Computed values

Q: What does r2SCAN give for H$_{2}$KNbO$_{4}$ [Ama2]?
A: The calculated bandgap is 2.99 eV.

Task: estimate the PBE result for CuAu-ordered Ga2AsP [P-4m2].
Answer: m$_{h}$* (harmonic average over directions) 0.144 mₑ